Calculated properties

crystal & space group & theory & result \\
\hline
La₂Si₂Sn & P4/mbm, #127 & r2SCAN & unit-cell volume (Z = 2) 256.8 Å³ \\
BaLaO₆TaZn & P2₁, #4 & HSE06 & unit-cell volume 265.8 Å³; number of atoms in the cell 20 \\
Se₂Zr & Pnma, #62 & PBEsol & unit-cell volume 241.2 Å³; number of atoms in the cell 12 \\
Ag₂AlLa & Fm3̄m, #225 & optB88-vdW & unit-cell volume (Z = 4) 357.9 Å³ \\